Simulation summary

crystal, symmetry, system, functional, result, measured
Fe3OPt, Pm-3m, -, r2SCAN, convex hull distance ΔE_hull 317 meV/atom; E_coh per atom 4.91 eV/atom; electronic density of states at the Fermi level N(E_F) 0.87 per eV per atom; bare electronic specific heat coefficient γ 10.20 mJ/(mol K²); calculated density 10.29 g cm⁻³; SOC-corrected formation energy -0.401 eV/atom, -
lanthanum pentanickel (LaNi5), P6/mmm, in the PuNi5 lattice, PBEsol+DMFT, γ_el 35.760 mJ/(mol K²), "unstrained LaNi5 (P6/mmm): Sommerfeld coefficient 34.32 mJ/(mol K²) (from data at 1.6-4.2 K, heat capacity)"
FeNi2Pd5, Pbam, -, r2SCAN, convex hull distance ΔE_hull 44 meV/atom; E_coh per atom 4.37 eV/atom; electronic density of states at the Fermi level N(E_F) 0.62 per eV per atom; bare electronic specific heat coefficient γ 11.76 mJ/(mol K²); calculated density 10.72 g cm⁻³, -
Ag2HgSeSiTe3, Cm, -, r²SCAN+rVV10, entropy of lattice vibrations at 50 K 92.0 J/(mol K); entropy of lattice vibrations at 100 K 180.0 J/(mol K); entropy of lattice vibrations at 200 K 296.8 J/(mol K); entropy of lattice vibrations at 298 K 371.2 J/(mol K); entropy of lattice vibrations at 600 K 507.2 J/(mol K); entropy of lattice vibrations at 1000 K 608.0 J/(mol K), -
Al3FeRh2, P4/mmm, -, PBEsol+DMFT, γ_el 8.430 mJ/(mol K²), -
La4MgNi2, Cc, -, r2SCAN, convex hull distance ΔE_hull 71 meV/atom; E_coh per atom 3.97 eV/atom; electronic density of states at the Fermi level N(E_F) 0.94 per eV per atom; bare electronic specific heat coefficient γ 15.61 mJ/(mol K²); calculated density 6.00 g cm⁻³, -
Ni2ZnSi, Fm-3m, -, r2SCAN, convex hull distance ΔE_hull 59 meV/atom; E_coh per atom 4.23 eV/atom; electronic density of states at the Fermi level N(E_F) 0.40 per eV per atom; bare electronic specific heat coefficient γ 3.80 mJ/(mol K²); calculated density 7.87 g cm⁻³, -
BaLa2MnS5, I4/mcm, -, r2SCAN, molar heat capacity at constant volume at 50 K 76.5 J/(mol K); molar heat capacity at constant volume at 100 K 146.7 J/(mol K); molar heat capacity at constant volume at 200 K 195.3 J/(mol K); molar heat capacity at constant volume at 298 K 209.7 J/(mol K); molar heat capacity at constant volume at 600 K 220.5 J/(mol K); molar heat capacity at constant volume at 1000 K 223.2 J/(mol K), -
AlMn8Zr3, P3m1, -, r2SCAN, convex hull distance ΔE_hull 38 meV/atom; E_coh per atom 4.03 eV/atom; electronic density of states at the Fermi level N(E_F) 0.66 per eV per atom; bare electronic specific heat coefficient γ 18.6 mJ/(mol K²); calculated density 6.47 g cm⁻³, -
Ir3O8Ru, R-3, -, PBEsol+DMFT, γ_el 33.67 mJ/(mol K²), -
AsSSe, P2_1/c, -, "r²SCAN+D4, harmonic", r2SCAN ratio of the top to the bottom of the first phonon gap (1 if gapless) 1.21; ZPVE (r²SCAN) 32.2 meV/atom; r2SCAN vibrational entropy at 298 K 108.6 J/(mol K), -
CaCuGe3Sr, Fmmm, -, r2SCAN, convex hull distance ΔE_hull 13 meV/atom; E_coh per atom 3.83 eV/atom; electronic density of states at the Fermi level N(E_F) 0.14 per eV per atom; bare electronic specific heat coefficient γ 1.98 mJ/(mol K²); calculated density 4.98 g cm⁻³, -
AlGe2Ni8, Immm, -, r2SCAN, convex hull distance ΔE_hull 48 meV/atom; E_coh per atom 4.69 eV/atom; electronic density of states at the Fermi level N(E_F) 0.51 per eV per atom; bare electronic specific heat coefficient γ 13.1 mJ/(mol K²); calculated density 8.39 g cm⁻³, -
Au2RhSc8, C2/m, -, r2SCAN, convex hull distance ΔE_hull 13 meV/atom; E_coh per atom 4.63 eV/atom; electronic density of states at the Fermi level N(E_F) 0.38 per eV per atom; bare electronic specific heat coefficient γ 9.9 mJ/(mol K²); calculated density 6.11 g cm⁻³; SOC-corrected formation energy -0.606 eV/atom, -
IrLaOP, P4/nmm, -, r2SCAN, convex hull distance ΔE_hull 0.0 meV/atom; E_coh per atom 6.50 eV/atom; electronic density of states at the Fermi level N(E_F) 0.26 per eV per atom; bare electronic specific heat coefficient γ 2.44 mJ/(mol K²); calculated density 9.04 g cm⁻³; SOC-corrected formation energy -2.172 eV/atom, -
Gd2Ni2SnGe, P-6m2, 1 + 1 superlattice, PBEsol+DMFT, γ_el 10.878 mJ/(mol K²), -
AlC2Hf4Sb, P-6m2, -, r2SCAN, convex hull distance ΔE_hull 44 meV/atom; E_coh per atom 6.64 eV/atom; electronic density of states at the Fermi level N(E_F) 0.28 per eV per atom; bare electronic specific heat coefficient γ 5.36 mJ/(mol K²); calculated density 10.88 g cm⁻³; SOC-corrected formation energy -0.788 eV/atom, -
Au3InY4, P4/mmm, -, r2SCAN, convex hull distance ΔE_hull 57 meV/atom; E_coh per atom 4.46 eV/atom; electronic density of states at the Fermi level N(E_F) 0.56 per eV per atom; bare electronic specific heat coefficient γ 10.64 mJ/(mol K²); calculated density 9.19 g cm⁻³; SOC-corrected formation energy -0.838 eV/atom, -
Al2Ge2La, P-3m1, -, "a learned potential, quasi-harmonic to first order, at constant pressure, on a structure that the potential relaxed and DFT didn't", C_p at room temperature (MLIP) 117.5 J/(mol K), -
Ge4Y5, Cmce, -, r2SCAN, entropy of lattice vibrations at 50 K 33.3 J/(mol K); entropy of lattice vibrations at 100 K 117.9 J/(mol K); entropy of lattice vibrations at 200 K 248.4 J/(mol K); entropy of lattice vibrations at 298 K 333.0 J/(mol K); entropy of lattice vibrations at 600 K 486.9 J/(mol K); entropy of lattice vibrations at 1000 K 601.2 J/(mol K), -
AgAl, -, -, r2SCAN, reaction volume change ΔV/V_0 (elements → compound) -0.383 %; heat of formation -4.62 kJ/mol; energy above the convex hull of competing phases -4.6 kJ/mol, -
Eu2MgO6Tc, C2/m, -, r2SCAN, convex hull distance ΔE_hull 0.0 meV/atom; E_coh per atom 5.68 eV/atom; electronic density of states at the Fermi level N(E_F) 0.80 per eV per atom; bare electronic specific heat coefficient γ 18.8 mJ/(mol K²); calculated density 7.27 g cm⁻³, -
FeNi2W, P4/mmm, -, PBEsol+DMFT, γ_el 4.492 mJ/(mol K²), -
BaCaSb4Sn2, P2_1/m, -, "PET-MAD, harmonic, at constant volume, on a structure that the potential relaxed and DFT didn't", harmonic phonon heat capacity at 298 K calculated with a machine-learned potential 195.2 J/(mol K), -